{"formula": "Sc2Pd3Ge2", "sg": "C2/m", "xc": "r²SCAN", "perceptual lightness L*": 76, "a* value": 1, "CIELAB yellow-blue coordinate b*": -1, "chroma C*": 2}
{"formula": "Ag6V2O5(AsO4)2", "sg": "#15", "xc": "r²SCAN", "minimum V–O interatomic distance [Å]": 1.65, "minimum As–O interatomic distance [Å]": 1.69, "minimum Ag–O interatomic distance [Å]": 2.21}
{"formula": "NdAuSb2", "sg": "#129", "xc": "r2SCAN+rVV10", "minimum Au–Sb interatomic distance [Å]": 2.84, "nearest-neighbour Sb–Sb distance [Å]": 3.10, "minimum Nd–Sb interatomic distance [Å]": 3.22}
{"formula": "KCdPdF6", "sg": "#74", "xc": "r²SCAN", "V/N [Å3/atom]": 15.4}